Simulation summary

* HfAlC2 (space group P4/mmm): DFT-r2SCAN entropy at 298.15 K 82.16 J/(mol K)
* Ti2BN (space group Cmcm): DFT-r2SCAN convex hull distance ΔE_hull 19 meV/atom, E_coh per atom 6.53 eV/atom, DOS at E_F 0.34 per eV per atom, unenhanced Sommerfeld coefficient γ 3.24 mJ/(mol K²), mass per unit volume 4.96 g/cc
* Au9TiHf2 (space group P-3m1): PBEsol+DMFT electronic specific-heat coefficient γ 63.47 mJ/(mol K²)
* Y3Mg4Ag4 (space group Immm): DFT-r2SCAN convex hull distance ΔE_hull 54 meV/atom, E_coh per atom 3.01 eV/atom, DOS at E_F 0.75 per eV per atom, unenhanced Sommerfeld coefficient γ 19.6 mJ/(mol K²), mass per unit volume 5.21 g/cc
* K2IrCl5·H2O (space group Pnma): DFT-r2SCAN molar heat capacity at constant volume at 50 K 80 J/(mol K), molar heat capacity at constant volume at 100 K 144 J/(mol K), molar heat capacity at constant volume at 200 K 199 J/(mol K), molar heat capacity at constant volume at 298 K 220 J/(mol K), molar heat capacity at constant volume at 600 K 243 J/(mol K), molar heat capacity at constant volume at 1000 K 254 J/(mol K)
* Tb3CuSiS7 (space group P63): DFT-r2SCAN lattice vibrational entropy at 50 K 35 J/(mol K), lattice vibrational entropy at 100 K 112 J/(mol K), lattice vibrational entropy at 200 K 250 J/(mol K), lattice vibrational entropy at 298 K 352 J/(mol K), lattice vibrational entropy at 600 K 547 J/(mol K), lattice vibrational entropy at 1000 K 697 J/(mol K)
* amorphous As29Ag22Ge19Se30: r2SCAN+rVV10 (remark: a learned potential made the glass) vibrational entropy at 300 K 5.05 k_B per atom, phonon zero-point energy 24.7 meV/atom
* Bi3Ga3Y10 (space group P-62m): DFT-r2SCAN convex hull distance ΔE_hull 18 meV/atom, E_coh per atom 4.28 eV/atom, DOS at E_F 0.47 per eV per atom, unenhanced Sommerfeld coefficient γ 17.6 mJ/(mol K²), mass per unit volume 6.43 g/cc, spin-orbit-corrected formation energy per atom -0.732 eV/atom
* Bi2VZr3Hf3 (space group P-62m): DFT-r2SCAN convex hull distance ΔE_hull 78 meV/atom, E_coh per atom 5.23 eV/atom, DOS at E_F 0.71 per eV per atom, unenhanced Sommerfeld coefficient γ 14.94 mJ/(mol K²), mass per unit volume 10.5 g/cc, spin-orbit-corrected formation energy per atom -0.166 eV/atom
* orthorhombic lead bismuth niobate (PbBi2Nb2O9): DFT-r2SCAN molar heat capacity at constant volume at 50 K 70 J/(mol K), molar heat capacity at constant volume at 100 K 144 J/(mol K), molar heat capacity at constant volume at 200 K 238 J/(mol K), molar heat capacity at constant volume at 298 K 283 J/(mol K), molar heat capacity at constant volume at 600 K 329 J/(mol K), molar heat capacity at constant volume at 1000 K 342 J/(mol K)
* IrY4TeSe2 (space group P2/m): r2SCAN+rVV10 convex hull distance ΔE_hull 75 meV/atom, E_coh per atom 5.72 eV/atom, DOS at E_F 0.47 per eV per atom, unenhanced Sommerfeld coefficient γ 8.80 mJ/(mol K²), mass per unit volume 6.76 g/cc, spin-orbit-corrected formation energy per atom -1.604 eV/atom
* GaEu2O3F (space group P4/nmm): DFT-r2SCAN convex hull distance ΔE_hull 92 meV/atom, E_coh per atom 5.32 eV/atom, DOS at E_F 0.22 per eV per atom, unenhanced Sommerfeld coefficient γ 3.64 mJ/(mol K²), mass per unit volume 7.68 g/cc
* InNi2AgSb (space group P3m1): PBEsol+DMFT electronic specific-heat coefficient γ 5.180 mJ/(mol K²)
* PdCa2Sb (space group P21/m): r2SCAN+rVV10 convex hull distance ΔE_hull 126 meV/atom, E_coh per atom 3.82 eV/atom, DOS at E_F 0.53 per eV per atom, unenhanced Sommerfeld coefficient γ 5.04 mJ/(mol K²), mass per unit volume 4.85 g/cc, spin-orbit-corrected formation energy per atom -0.899 eV/atom
* Al4Ga2NiY (space group P4/mmm): DFT-r2SCAN convex hull distance ΔE_hull 0.0 meV/atom, E_coh per atom 4.14 eV/atom, DOS at E_F 0.18 per eV per atom, unenhanced Sommerfeld coefficient γ 3.36 mJ/(mol K²), mass per unit volume 4.78 g/cc
* CuNd3SiS7 (space group P63): DFT-r2SCAN molar heat capacity at constant volume at 50 K 70 J/(mol K), molar heat capacity at constant volume at 100 K 157 J/(mol K), molar heat capacity at constant volume at 200 K 239 J/(mol K), molar heat capacity at constant volume at 298 K 268 J/(mol K), molar heat capacity at constant volume at 600 K 290 J/(mol K), molar heat capacity at constant volume at 1000 K 296 J/(mol K)
* Y2CrSbO7 (space group Imma): harmonic phonons (r2SCAN, with PBEsol+U's Born charges) band-edge frequency ratio f_upper/f_lower of the first phononic bandgap calculated with r2SCAN (1 if no gap exists) 1.02, zero-point energy (r2SCAN) 68.9 meV/atom, vibrational entropy S_vib at 298 K (r2SCAN) 198 J/(mol K), lattice specific heat at 298 K in the harmonic approximation (r2SCAN) 207 J/(mol K)
* C15 V2Ta (space group Fd-3m): PBEsol+DMFT electronic specific-heat coefficient γ 17.673 mJ/(mol K²)
* RuIr2 (space group Immm): r2SCAN, quasi-harmonic to first order, at constant pressure, with the electrons' part, if any heat capacity at constant pressure at 300 K (r2SCAN) 74.4 J/(mol K)
* InAu4Pd3 (space group Immm): DFT-r2SCAN convex hull distance ΔE_hull 15 meV/atom, E_coh per atom 3.82 eV/atom, DOS at E_F 0.37 per eV per atom, unenhanced Sommerfeld coefficient γ 6.88 mJ/(mol K²), mass per unit volume 15.15 g/cc, spin-orbit-corrected formation energy per atom -0.275 eV/atom
* hcp osmium: DFT-r2SCAN Δ_SC 0.11 meV, London magnetic penetration depth 27 nm, coherence length ξ 1100 nm, electronic heat capacity coefficient renormalised by electron-phonon coupling 1.9 mJ/(K² mol of formula units), electronic density of states N(E_F) for both spin directions 0.57 per eV per atom, unscreened plasma frequency 8.6 eV; vs lab value: Sommerfeld coefficient = 2.3 mJ/(mol K²) (heat capacity)
* Ti2Au8Al (space group Immm): DFT-r2SCAN convex hull distance ΔE_hull 75 meV/atom, E_coh per atom 3.96 eV/atom, DOS at E_F 0.48 per eV per atom, unenhanced Sommerfeld coefficient γ 12.5 mJ/(mol K²), mass per unit volume 14.89 g/cc, spin-orbit-corrected formation energy per atom -0.323 eV/atom
* CuPd6V (space group P4/mmm): DFT-r2SCAN convex hull distance ΔE_hull 8 meV/atom, E_coh per atom 4.34 eV/atom, DOS at E_F 0.92 per eV per atom, unenhanced Sommerfeld coefficient γ 17.36 mJ/(mol K²), mass per unit volume 10.93 g/cc
* Ga4Au3MgY2 (space group P-4m2): DFT-r2SCAN convex hull distance ΔE_hull 50 meV/atom, E_coh per atom 3.81 eV/atom, DOS at E_F 0.43 per eV per atom, unenhanced Sommerfeld coefficient γ 10.1 mJ/(mol K²), mass per unit volume 9.06 g/cc, spin-orbit-corrected formation energy per atom -0.679 eV/atom